DFT results

## CrO3 (space group Ama2), compare: mixture
BEEF-vdW results
formation energy calculated with the BEEF-vdW functional: -1.655 eV per atom
σ(ΔE_f) over the BEEF-vdW ensemble: 0.204 eV per atom
spread of ΔE = E − E(competing-phase mixture): 135 meV atom⁻¹
proportion of ensemble members predicting it to be more stable than the competing-phase mixture: 96 %
experiment: formation enthalpy = -1.527 eV/atom (orthorhombic, 298 K)

## Be2Os (space group P6_3/mmc)
r²SCAN results
volume: 10 Å3/atom